We ran DFT (LDA) on UNi2Sn (space group Fm-3m) and found that its bulk modulus B0 is 175 GPa.

When Sr2Ca6RhAg (space group Fm-3m) is calculated with DFT (r2SCAN), the ε″ (interband, 3 eV) is 3.6 and the ε″ (interband, 5 eV) is 2.5.

We ran r2SCAN+rVV10 on I4/mmm Hf3Te2(001) on F-43m CdTe(110) (remark: this method failed a lab check: work of separation) and found that its work of separation W_sep is 0.23 J m-2.

When BaZnSi (space group P63/mmc) is calculated with DFT (r2SCAN) (remark: metallic, and in good metals electrons carry most of the heat), the Pugh's ratio B/G is 1.41, the longitudinal acoustic velocity is 4.43 km/s, the S-wave velocity VS is 2.68 km/s, the Debye-averaged speed of sound is 2.96 km/s, the ΘD is 294 K and the minimum phonon thermal conductivity is 0.61 W m⁻¹ K⁻¹.

When conduction-band electrons in rock salt RbCl (space group Fm-3m, cubic) is calculated with r2SCAN + SOC, the max. power factor/τ (T = 300 K) is 2.7 ×10¹⁰ W/(m K² s), the max. power factor/τ (T = 600 K) is 7.6 ×10¹⁰ W/(m K² s) and the max. power factor/τ (T = 900 K) is 14 ×10¹⁰ W/(m K² s).

We ran r2SCANh on SrTeO4 (space group Pbcn, orthorhombic) (remark: without LO-TO splitting) and found that its top zone-centre optical mode is 808 cm⁻¹.

We ran r2SCAN+rVV10 on Bi2Te3 (space group R3m, rhombohedral) (T = 600 K) and found that its phonon thermal conductivity in the a direction inside one 100 nm grain is 0.81 W m⁻¹ K⁻¹, its lattice thermal conductivity along the b axis within a single 100 nm grain is 0.81 W m⁻¹ K⁻¹ and its lattice thermal conductivity along the c axis within a single 100 nm grain is 0.24 W m⁻¹ K⁻¹.

When Tl2Ta3NbO11 (space group C222_1, orthorhombic) is calculated with DFT (r2SCAN), the elastic shear modulus is 59 GPa and the elastic modulus is 160 GPa.